| crystal | symmetry | case | functional | result |
|---|---|---|---|---|
| monoclinic Ca2Cl2FeO3 | C2/m | double counting: following, kelvin: 600 | PBEsol+DMFT at 600 K, paramagnetic | paramagnetic DFT+DMFT gap 1.3 eV; maximum single-axis long-lived local moment of the paramagnetic phase from DMFT 3.8 Bohr magnetons; largest instantaneous local magnetic moment along one axis from DMFT 3.96 Bohr magnetons |
| GaCrV2O6 | R3 | double counting: following, kelvin: 600 | PBEsol+DMFT at 600 K, paramagnetic | paramagnetic DFT+DMFT gap 1.0 eV; maximum single-axis long-lived local moment of the paramagnetic phase from DMFT 2.9 Bohr magnetons; largest instantaneous local magnetic moment along one axis from DMFT 3.04 Bohr magnetons |
| tetragonal Al2CrO4 | I4_1/amd | double counting: following, kelvin: 600 | PBEsol+DMFT at 600 K, paramagnetic | paramagnetic DFT+DMFT gap 2.5 eV; maximum single-axis long-lived local moment of the paramagnetic phase from DMFT 3.9 Bohr magnetons; largest instantaneous local magnetic moment along one axis from DMFT 3.92 Bohr magnetons |
| tetragonal Mg5Mn2O7 | I4/mmm | double counting: following, kelvin: 600 | PBEsol+DMFT at 600 K, paramagnetic | paramagnetic DFT+DMFT gap 3.5 eV; maximum single-axis long-lived local moment of the paramagnetic phase from DMFT 4.8 Bohr magnetons; largest instantaneous local magnetic moment along one axis from DMFT 4.84 Bohr magnetons |
| monoclinic Br2Fe | C2/m | double counting: following, kelvin: 600 | PBEsol+DMFT at 600 K, paramagnetic | paramagnetic DFT+DMFT gap 3.2 eV; maximum single-axis long-lived local moment of the paramagnetic phase from DMFT 3.9 Bohr magnetons; largest instantaneous local magnetic moment along one axis from DMFT 3.90 Bohr magnetons |
| monoclinic CoLi2O4Si | Pc | double counting: following, kelvin: 600 | PBEsol+DMFT at 600 K, paramagnetic | paramagnetic DFT+DMFT gap 5.1 eV; maximum single-axis long-lived local moment of the paramagnetic phase from DMFT 2.9 Bohr magnetons; largest instantaneous local magnetic moment along one axis from DMFT 2.89 Bohr magnetons |
| monoclinic Al3CrO6 | C2/m | double counting: following, kelvin: 600 | PBEsol+DMFT at 600 K, paramagnetic | paramagnetic DFT+DMFT gap 2.8 eV; maximum single-axis long-lived local moment of the paramagnetic phase from DMFT 3.0 Bohr magnetons; largest instantaneous local magnetic moment along one axis from DMFT 3.09 Bohr magnetons |
| monoclinic CoLi4O6Pt | C2 | double counting: following, kelvin: 600 | PBEsol+DMFT at 600 K, paramagnetic | paramagnetic DFT+DMFT gap 0.0 eV; maximum single-axis long-lived local moment of the paramagnetic phase from DMFT 1.0 Bohr magnetons; largest instantaneous local magnetic moment along one axis from DMFT 1.56 Bohr magnetons |
| rhombohedral Ca2CrO6Sb | R3 | double counting: following, kelvin: 600 | PBEsol+DMFT at 600 K, paramagnetic | paramagnetic DFT+DMFT gap 2.9 eV; maximum single-axis long-lived local moment of the paramagnetic phase from DMFT 2.9 Bohr magnetons; largest instantaneous local magnetic moment along one axis from DMFT 3.07 Bohr magnetons |
| tetragonal BaCrLaO4 | I4mm | double counting: following, kelvin: 600 | PBEsol+DMFT at 600 K, paramagnetic | paramagnetic DFT+DMFT gap 2.5 eV; maximum single-axis long-lived local moment of the paramagnetic phase from DMFT 2.9 Bohr magnetons; largest instantaneous local magnetic moment along one axis from DMFT 3.04 Bohr magnetons |
| orthorhombic CaNiO5V2 | C222_1 | double counting: following, kelvin: 600 | PBEsol+DMFT at 600 K, paramagnetic | paramagnetic DFT+DMFT gap 0.7 eV; maximum single-axis long-lived local moment of the paramagnetic phase from DMFT 1.9 Bohr magnetons; largest instantaneous local magnetic moment along one axis from DMFT 2.16 Bohr magnetons |
| rhombohedral CoLa2LiO6 | R-3 | double counting: following, kelvin: 600 | PBEsol+DMFT at 600 K, paramagnetic | paramagnetic DFT+DMFT gap 0.4 eV; maximum single-axis long-lived local moment of the paramagnetic phase from DMFT 1.9 Bohr magnetons; largest instantaneous local magnetic moment along one axis from DMFT 2.24 Bohr magnetons |
| monoclinic La2NiO6Tc | P2_1/c | double counting: following, kelvin: 600 | PBEsol+DMFT at 600 K, paramagnetic | paramagnetic DFT+DMFT gap 1.3 eV; largest instantaneous local magnetic moment along one axis from DMFT 2.85 Bohr magnetons |
| monoclinic CoO6RuSr2 | C2/m | double counting: following, kelvin: 600 | PBEsol+DMFT at 600 K, paramagnetic | paramagnetic DFT+DMFT gap 0.6 eV; maximum single-axis long-lived local moment of the paramagnetic phase from DMFT 3.6 Bohr magnetons; largest instantaneous local magnetic moment along one axis from DMFT 3.70 Bohr magnetons |
| trigonal Mg2MnO3 | P-3m1 | double counting: following, kelvin: 600 | PBEsol+DMFT at 600 K, paramagnetic | paramagnetic DFT+DMFT gap 4.6 eV; maximum single-axis long-lived local moment of the paramagnetic phase from DMFT 4.8 Bohr magnetons; largest instantaneous local magnetic moment along one axis from DMFT 4.85 Bohr magnetons |
| Ba3CrO5 | I4/mcm | double counting: following, kelvin: 600 | PBEsol+DMFT at 600 K, paramagnetic | paramagnetic DFT+DMFT gap 1.4 eV; maximum single-axis long-lived local moment of the paramagnetic phase from DMFT 1.8 Bohr magnetons; largest instantaneous local magnetic moment along one axis from DMFT 2.21 Bohr magnetons |
| monoclinic MnRbS2 | C2/c | kelvin: 600 | PBEsol+DMFT at 600 K, paramagnetic | paramagnetic DFT+DMFT gap 0.0 eV; maximum single-axis long-lived local moment of the paramagnetic phase from DMFT 3.8 Bohr magnetons; largest instantaneous local magnetic moment along one axis from DMFT 3.99 Bohr magnetons |
| orthorhombic CoNa2S2 | Ibam | double counting: following, kelvin: 600 | PBEsol+DMFT at 600 K, paramagnetic | paramagnetic DFT+DMFT gap 2.1 eV; maximum single-axis long-lived local moment of the paramagnetic phase from DMFT 2.7 Bohr magnetons; largest instantaneous local magnetic moment along one axis from DMFT 2.79 Bohr magnetons |